CaIrMg2 [Cmcm]
functional: SevenNet-l3i5 (machine-learned potential)
volume of the conventional unit cell: 362.1 Å³
number of formula units Z: 4